Calculations on CaCAs₂ (space group R3̄m) with GGA-PBEsol (remark: doubtful) yield a mean clamped-ion dielectric constant of 11.28 and a direction-averaged n(0) of 3.358. Calculations on a freestanding sheet of HfPt₂S₆ (space group P3̄1m) (layer number N = 1) with PBE+D3(BJ) yield an energy of cleavage of 0.37 J/m2. With Stillinger-Weber (force field), we obtain for Hg₂SeS (space group P4̄m2) a formation energy referenced to the F4̄3m phases of HgS and HgSe of 3.658 meV/atom. Calculations on NaScW₂O₈ (space group I4̄) with mBJ yield a computed Eg^dir of 4.297 eV.